Computed values

rhombohedral MgCd3HgSe5 in #160 by r²SCAN → unit cell volume (hexagonal axes, 30 atoms) 854.2 Å³
tetragonal HfTaMo2 in #123 by GGA-PBEsol → unit-cell volume (4 atoms) 67.95 Å³, volume per atom 16.99 Å³